RhAl₃ (space group #221) by PET-OMAD-S (machine-learned potential) -> atomic volume 14.2 Å³ per atom